Calculations on Li4NpO5 [I4/m] with PBEsol, harmonic yield a maximum phonon frequency (PBEsol) of 741 cm-1, a largest imaginary phonon frequency from PBEsol (shown as negative, 0 if none) of 0 cm-1 and a lowest Γ-point optical phonon frequency (PBEsol, negative if imaginary) of 195 cm-1.